Computed values

r²SCAN+rVV10 shifted to the HSE06 gap predicts that C₁₀H₆Cl₆N₂Zn (P-4b2) has an onset of direct absorption at 1 per μm of 4.53 eV, a calculated onset above band gap of 0.19 eV, an onset of direct absorption at 10 per μm of 4.87 eV, a direct absorption at 589 nm of 0.00 per μm and an efficiency of an ideal solar cell 0.5 μm thick by direct absorption of 0.0 %.

r2SCAN meta-GGA gives AgPd₂Sc₂ (P4/mbm) a resistivity times mean free path along worst axis of 14.1 ×10⁻¹⁶ Ω m².

r2SCAN meta-GGA gives Ba2TiOF6 (Cc) a spontaneous polarisation of 36.1 μC/cm², a switching barrier upper bound of 101 meV/atom, a polar well depth upper bound of 95.0 meV/atom, an ideal switching field upper bound of 87.8 MV/cm and a non-polar reference's energy above the crystal of 95.0 meV/atom.

HSE06 + SOC gives In3AlN4 (Cm) a undoped Seebeck coefficient with scattering by density of states (900 K) of -773 μV/K.

r2SCAN meta-GGA predicts that PtRhW (I4mm) has a plasma frequency of 6.61 eV, a rms Fermi velocity of 5.92 ×10⁵ m/s, a resistivity times mean free path of 7.14 ×10⁻¹⁶ Ω m², a lowest plasma frequency of 3.61 eV, a highest plasma frequency of 7.69 eV and a resistivity times mean free path along best axis of 5.42 ×10⁻¹⁶ Ω m².

r2SCAN meta-GGA predicts that Nb6IrSn (Pm-3) has an electrons per atom (filled shells, Nb 4d) of 4.3, a band centre from the Fermi level (filled shells, Nb 4d) of -2.28 eV, an electrons per atom (filled shells, Ir 5d) of 7.7, a band centre from the Fermi level (filled shells, Ir 5d) of -3.51 eV, an electrons per atom (filled shells, Sn 5s) of 1.2 and a band centre from the Fermi level (filled shells, Sn 5s) of -8.84 eV.

r²SCAN+rVV10 gives ScAl4Bi4 (P1) a volume of 25.3 Å³ per atom.

r²SCAN+rVV10 shifted to the HSE06 gap predicts that MgTlRbCl₄ (P2₁/m) has an onset of direct absorption at 1 per μm of 4.88 eV, a calculated onset above band gap of 0.03 eV, an onset of direct absorption at 10 per μm of 5.64 eV, a direct absorption at 589 nm of 0.00 per μm and an efficiency of an ideal solar cell 0.5 μm thick by direct absorption of 0.0 %.

r2SCAN meta-GGA gives RhMg₂Y (Cmcm) a plasma frequency of 3.92 eV, a rms Fermi velocity of 4.69 ×10⁵ m/s, a resistivity times mean free path of 15.8 ×10⁻¹⁶ Ω m², a lowest plasma frequency of 3.51 eV, a highest plasma frequency of 4.13 eV and a resistivity times mean free path along best axis of 14.2 ×10⁻¹⁶ Ω m².

r2SCAN meta-GGA gives Pd₂Ni₂Zr₂HfAs₄ (Pm) an elastic constant (C11) of 195 GPa, an elastic constant (C12) of 99.1 GPa, an elastic constant (C13) of 92.8 GPa, an elastic constant (C22) of 218 GPa, an elastic constant (C23) of 110 GPa and an elastic constant (C33) of 241 GPa.

r²SCAN+rVV10 predicts that In(101) on CaZrO3(001) (orthorhombic perovskite structure) has a spacing of 2.33 Å.

r2SCAN meta-GGA gives SnAs₃ (R-3m) an energy of formation of -0.04 eV per atom.

r2SCAN meta-GGA predicts that AuPdBa₂ (P4/mmm) has a states at the Fermi level per eV per atom of its element (Ba 5d) of 0.69, a states at the Fermi level per eV per atom of its element (Pd 4d) of 0.095 and a states at the Fermi level per eV per atom of its element (Au 5d) of 0.027.

SevenNet-l3i5 (machine-learned potential) gives Zn₂Au₂Ba₃As₄ (P-3m1) a shear modulus (Hill average) of 21.31 GPa, a Young's modulus (Hill average) of 55.90 GPa, an elastic constant C11 of 89.22 GPa, an elastic constant C12 of 42.57 GPa, an elastic constant C13 of 30.18 GPa and an elastic constant C33 of 68.16 GPa.

r²SCAN+rVV10 gives a cadmium silicon arsenide (101) (I-42d)/LiRhO₂(10-14) (R-3m) junction a work of separation of 0.82 J/m², a shortest distance across of 2.20 Å and an interface dipole of 0.24 eV.

SevenNet-0 (machine-learned potential) gives CdSnO3 (Cmcm) an energy of formation of -1.40 eV per atom.

r2SCAN meta-GGA predicts that LaTiAg6 (Pm) has a volume of 19.9 Å³ per atom.

r2SCAN meta-GGA gives Al₄Ni₃Mn (P4/mmm) a largest spin moment within a sphere of 3.08 μB.

r2SCAN meta-GGA gives Ga₄Ag₂Ca (C2/m) a states at the Fermi level per eV per atom of its element (Ca 3d) of 0.36, a states at the Fermi level per eV per atom of its element (Ag 4d) of 0.063, a states at the Fermi level per eV per atom of its element (Ga 4s) of 0.073 and a states at the Fermi level per eV per atom of its element (Ga 4p) of 0.35.

PET-MAD-S 1.6 (machine-learned potential) gives Zn₂TiGe (P4/mmm) a lowest optical phonon at the zone centre (negative if imaginary) of 135.4 cm⁻¹.

r2SCAN meta-GGA gives Mg2Ir2Zn3 (C2/m) a states at the Fermi level of 0.23 per eV per atom.

r²SCAN+rVV10 predicts that GaSbO₃ (R-3) (at 600 K) has a frequency below which heat is carried (50%) of 44 cm-1 and a frequency below which heat is carried (90%) of 140 cm-1.

r²SCAN+U gives Ti₄MnNiZnMgO₁₂ (P1) a shear modulus of 79.8 GPa, a Young's modulus of 209 GPa, a Poisson ratio of 0.31, a density of 4.68 g/cm³, a hydrostatic bulk modulus of 183 GPa and a universal anisotropy index of 0.36.

r2SCAN meta-GGA gives ZnAg₆F₈ (R-3) an electron density of states mass of 0.49 m_e, an effective density of conduction states at 300 K of 8.6e+18 per cm³, a distance to the next conduction band of 4.47 eV, a hole mass of 11 m_e, a hole density of states mass of 21 m_e and an effective density of valence states at 300 K of 2.3e+21 per cm³.